r²SCAN gives Hf3Mn2Ru [Cmmm] an E_hull of 88 meV/atom, a cohesion energy of 5.60 eV/atom, a D(EF) of 0.52 per eV per atom, a band value of the electronic specific heat coefficient of 7.32 mJ/(mol K²), a density of 12.48 g/cc and a formation energy E_f calculated with spin–orbit coupling (SOC) of -0.307 eV/atom.

r²SCAN gives V4WMn3 [P4/mmm] an E_hull of 23 meV/atom, a cohesion energy of 4.71 eV/atom, a D(EF) of 0.42 per eV per atom, a band value of the electronic specific heat coefficient of 8.00 mJ/(mol K²), a density of 8.45 g/cc and a formation energy E_f calculated with spin–orbit coupling (SOC) of -0.163 eV/atom.

PET-OMAD-S (machine-learned potential) predicts that K2HfNbO6 [Fm-3m] has a lowest q = 0 optical phonon frequency ν_opt (minus sign if imaginary) of 137.6 cm-1, an average linear CTE at 300 K of 4.694 ppm/K, an average Grüneisen parameter at 300 K of 0.859, a constant-pressure heat capacity (Cp) at 300 K of 211.9 J/(mol K) and an entropy (298.15 K) of 243.7 J/(mol K).

r²SCAN predicts that CuGaF6 [R-3] has a molar heat capacity at constant volume at 50 K of 20.0 J/(mol K), a molar heat capacity at constant volume at 100 K of 68.0 J/(mol K), a molar heat capacity at constant volume at 200 K of 132.8 J/(mol K), a molar heat capacity at constant volume at 298 K of 161.6 J/(mol K), a molar heat capacity at constant volume at 600 K of 188.8 J/(mol K) and a molar heat capacity at constant volume at 1000 K of 195.2 J/(mol K).

PBEsol+DMFT predicts that PdAg6 [R-3m] has a γ of 4.130 mJ/(mol K²).

PET-MAD, harmonic, on a structure that the potential relaxed and DFT didn't predicts that Cu2RuS3 [Pca2_1] has an ω_upper/ω_lower of the lowest phonon gap (MLIP, 1 if none) of 1.08, a zero-point vibrational energy (ZPVE) from a machine-learning interatomic potential of 41.1 meV/atom and a vibrational entropy at 298 K from a machine-learning potential of 174.0 J/(mol K).

When Ru (P63/mmc) is measured, the Sommerfeld coefficient is 3.1 mJ/(mol K²). PBEsol+DMFT predicts that body-centered cubic ruthenium metal (Ru) has a γ of 6.558 mJ/(mol K²).

PBEsol+DMFT at 600 K with a fixed double counting gives MgTi2CN2 [P-3m1] a relative DMFT spectral weight of the magnetic ions at the poorer gap edge (taken as 0 for no gap or a gap set by a wide band) of 0.00 % and an electronic heat capacity coefficient by DMFT of 0.6 mJ/(mol K²).